r2SCAN+rVV10 run on PtW2Mo6Se16 (space group P3m1, trigonal) finished: unit-cell volume = 516.8 Å³, number of formula units Z = 1, volume per atom = 20.67 Å³
r2SCAN run on CeRuP (space group I41md, tetragonal) finished: unit-cell volume (Z = 4) = 228.5 Å³, volume per atom = 19.04 Å³
PBE run on ilmenite LiNbO3 finished: unit-cell volume (hexagonal axes, Z = 6) = 344.2 Å³
HSE06 run on Ta2Nb7 (space group C2/m, monoclinic) finished: unit-cell volume = 322.1 Å³, number of formula units Z = 2, volume per atom = 17.89 Å³
HSE06 run on WFeRu6 (space group P4/mmm, tetragonal) (remark: not the ground state; doubtful) finished: unit-cell volume = 110.2 Å³, number of formula units Z = 1
PBEsol run on W2CuAl (space group Pmmm) finished: unit-cell volume = 57.57 Å³, number of formula units Z = 1
r2SCAN+D3(BJ) run on W3MoS2Se4Te2 (space group P3m1, trigonal) finished: unit-cell volume = 251.5 Å³, number of formula units Z = 1
r2SCAN+rVV10 run on PbB2S2OF2 (space group Cm, monoclinic) finished: unit-cell volume = 247.0 Å³, number of atoms in the cell = 16